Task: estimate the an independent-particle absorption spectrum (r2SCAN+rVV10, shifted to HSE06's gap) result for ZnIn2Te4 [I-4].
Answer: birefringence at 589 nm 0.067, 589 nm refractive index 3.48 and calculated energy of the absorption threshold above the fundamental gap 0.06 eV

Q: What does an independent-particle absorption spectrum (r2SCAN+rVV10, shifted to HSE06's gap) give for cubic BaSn2S5 [Fd-3m]?
A: The birefringence at 589 nm is 0.000.

Task: estimate the an independent-particle absorption spectrum (r2SCAN+rVV10, shifted to HSE06's gap) result for orthorhombic RaTeI [Pnma].
Answer: birefringence at 589 nm 1.671, 589 nm refractive index 3.36 and calculated energy of the absorption threshold above the fundamental gap 0.58 eV

Q: What does an independent-particle absorption spectrum (r2SCAN, shifted to HSE06's gap) give for tetragonal ordered K2Se0.5S0.5 [P4/mmm]?
A: The birefringence at 589 nm is 0.002, the 589 nm refractive index is 1.85 and the calculated energy of the absorption threshold above the fundamental gap is 0.19 eV.

Q: What does an independent-particle absorption spectrum (r2SCAN+rVV10, shifted to HSE06's gap) give for Cs2Ni3S4 [Fmmm]?
A: The birefringence at 589 nm is 0.200, the 589 nm refractive index is 2.58 and the calculated energy of the absorption threshold above the fundamental gap is 0.41 eV.

Q: What does an independent-particle absorption spectrum (r2SCAN, shifted to HSE06's gap) give for Ag2ZnP2O7 [P42/mnm]?
A: The birefringence at 589 nm is 0.013 and the 589 nm refractive index is 1.73.

Task: estimate the an independent-particle absorption spectrum (r2SCAN, shifted to HSE06's gap) result for orthorhombic rubidium tribromide [Pnnm].
Answer: birefringence at 589 nm 0.713, 589 nm refractive index 2.09 and calculated energy of the absorption threshold above the fundamental gap 0.19 eV

Task: estimate the an independent-particle absorption spectrum (r2SCAN+rVV10, shifted to HSE06's gap) result for monoclinic Rb2Hg3Sn2F12 [C2/m].
Answer: birefringence at 589 nm 0.557, 589 nm refractive index 1.90 and calculated energy of the absorption threshold above the fundamental gap 0.14 eV

Task: estimate the an independent-particle absorption spectrum (r2SCAN+rVV10, shifted to HSE06's gap) result for orthorhombic CaSnSiS4 [Pnma].
Answer: birefringence at 589 nm 0.212, 589 nm refractive index 2.62 and calculated energy of the absorption threshold above the fundamental gap 0.30 eV

Q: What does an independent-particle absorption spectrum (r2SCAN+rVV10, shifted to HSE06's gap) give for orthorhombic indium oxide fluoride [Pmn21]?
A: The birefringence at 589 nm is 0.079, the 589 nm refractive index is 1.81 and the calculated energy of the absorption threshold above the fundamental gap is 0.14 eV.

Task: estimate the an independent-particle absorption spectrum (r2SCAN, shifted to HSE06's gap) result for Ba3(BO3)As [P63/mmc].
Answer: birefringence at 589 nm 0.006, 589 nm refractive index 2.42 and calculated energy of the absorption threshold above the fundamental gap 0.33 eV

Q: What does an independent-particle absorption spectrum (r2SCAN+rVV10, shifted to HSE06's gap) give for trigonal ordered GaSe0.25S0.75 [P3m1]?
A: The birefringence at 589 nm is 0.011, the 589 nm refractive index is 2.69 and the calculated energy of the absorption threshold above the fundamental gap is 0.44 eV.

Q: What does an independent-particle absorption spectrum (r2SCAN+rVV10, shifted to HSE06's gap) give for tetragonal NaInTe2 [I4/mcm]?
A: The birefringence at 589 nm is 0.393, the 589 nm refractive index is 3.38 and the calculated energy of the absorption threshold above the fundamental gap is 1.00 eV.

Task: estimate the an independent-particle absorption spectrum (r2SCAN+rVV10, shifted to HSE06's gap) result for NaInGeTe4 [I-4].
Answer: birefringence at 589 nm 0.157, 589 nm refractive index 3.33 and calculated energy of the absorption threshold above the fundamental gap 0.66 eV

Task: estimate the an independent-particle absorption spectrum (r2SCAN, shifted to HSE06's gap) result for rhombohedral mercury(II) orthoborate [R-3c].
Answer: birefringence at 589 nm 0.284, 589 nm refractive index 1.99 and calculated energy of the absorption threshold above the fundamental gap 0.26 eV

Q: What does an independent-particle absorption spectrum (r2SCAN+rVV10, shifted to HSE06's gap) give for hexagonal tricarbon tetranitride [P-6m2]?
A: The birefringence at 589 nm is 0.749, the 589 nm refractive index is 2.09 and the calculated energy of the absorption threshold above the fundamental gap is 1.48 eV.

Task: estimate the r2SCAN meta-GGA result for cubic thallium fluorosilicate [Fm-3m] (gap: own, wavelength: 589, thickness: 500).
Answer: birefringence at 589 nm 0.000 and Abbe value 32.6

Q: What does an independent-particle absorption spectrum (r2SCAN+rVV10, shifted to HSE06's gap) give for orthorhombic NaCaTaSe2S2 [Pnma]?
A: The birefringence at 589 nm is 0.017, the 589 nm refractive index is 2.39 and the calculated energy of the absorption threshold above the fundamental gap is 0.11 eV.